Formula  Space group  Method  Remark  Result
K2Be2O3  No. 199  r2SCAN+rVV10  -  unit cell volume 418.9 Å³; number of formula units Z 4
ordered Sn0.9Si0.1  No. 160  LDA  -  unit cell volume (hexagonal axes, 30 atoms) 980.3 Å³
La2Si3O9  No. 176  r2SCAN+rVV10  -  unit cell volume 397.0 Å³; number of formula units Z 2
Ca3HfZr2N6  No. 12  HSE06  -  unit cell volume (Z = 2) 314.8 Å³
AgCuI2  P-4m2  r2SCAN+D4  -  unit cell volume 245.2 Å³; number of atoms in the cell 8
Li4BrCl3  No. 221  PBE  -  unit cell volume 144.3 Å³; number of formula units Z 1; volume per atom 18.03 Å³
SrMgCu2Cd2  No. 164  r2SCAN  -  unit cell volume 132.3 Å³; number of atoms in the cell 6
Ta4CN  No. 157  PBEsol  -  unit cell volume 239.6 Å³; number of atoms in the cell 18; volume per atom 13.31 Å³
CdIn2GeP4  I-42m  HSE06+D3  -  unit cell volume (16 atoms) 370.7 Å³
rhombohedral FeF3  R-3c  PET-OMat-S (machine-learned potential)  not the ground state  unit cell volume (hexagonal axes) 328.7 Å³; number of formula units Z 6
LiLuGe2O6  No. 163  r2SCAN  -  unit cell volume (Z = 2) 202.2 Å³
Ca6Sc15Th2HfO32  No. 6  r2SCAN  -  unit cell volume 672.6 Å³; number of atoms in the cell 56
Ta3In  No. 123  r2SCAN+rVV10  -  unit cell volume (4 atoms) 74.04 Å³
ordered ZrSi0.5Ge1.5  No. 38  HSE06  -  unit cell volume 210.8 Å³; number of atoms in the cell 12
Ba3Zn8  No. 71  r2SCAN  -  unit cell volume 557.0 Å³; number of formula units Z 2
Cu6AsN  No. 225  PET-OMAD-S (machine-learned potential)  -  unit cell volume 566.5 Å³; number of formula units Z 4; volume per atom 17.70 Å³
BaSrCa4P2Sb2  No. 107  PBEsol  -  unit cell volume 705.3 Å³; number of formula units Z 2
RbNaZnP2O7  No. 14  r2SCAN  -  unit cell volume 698.9 Å³; number of atoms in the cell 48; volume per atom 14.56 Å³
Zr2Ti3Ge4  No. 14  PET-OMat-S (machine-learned potential)  -  unit cell volume (18 atoms) 310.3 Å³
Zr3MoRh2  No. 123  r2SCAN  -  unit cell volume (6 atoms) 107.7 Å³
Fe5Ni4  No. 139  r2SCAN  -  unit cell volume (Z = 2) 202.5 Å³
LiTaO3  No. 127  PBEsol  -  unit cell volume (Z = 2) 112.2 Å³
Ba2ScNbO6  Pmm2  PBE  -  unit cell volume 144.5 Å³; number of formula units Z 1; volume per atom 14.45 Å³
ordered Hf0.5Zr0.5O2  No. 4  PBE  -  unit cell volume 137.4 Å³; number of atoms in the cell 12
chalcopyrite AgInSe2  No. 122  SevenNet-0 (machine-learned potential)  -  unit cell volume 465.6 Å³; number of formula units Z 4; volume per atom 29.10 Å³
Ni2Cu2Al2In  No. 38  PBEsol  -  unit cell volume 364.5 Å³; number of atoms in the cell 28
Tl3Ta4O12  R-3m  r2SCAN  -  unit cell volume (hexagonal axes) 891.5 Å³; number of formula units Z 3; volume per atom 15.64 Å³
Ba2Bi2O2Se3  C2/m  SevenNet-l3i5 (machine-learned potential)  -  unit cell volume 494.9 Å³; number of formula units Z 2
wurtzite MgTe  -  PET-OMat-S (machine-learned potential)  -  unit cell volume 138.1 Å³; number of formula units Z 2; volume per atom 34.52 Å³
Ga3AlN4  Pmc21  GFN1-xTB (tight binding)  -  unit cell volume 204.9 Å³; number of formula units Z 2; volume per atom 12.80 Å³
Al7NP6  I-4m2  PET-OMAD-S (machine-learned potential)  -  unit cell volume 521.1 Å³; number of atoms in the cell 28; volume per atom 18.61 Å³
Hf2Ru5InB2  No. 127  r2SCAN  -  unit cell volume 276.4 Å³; number of formula units Z 2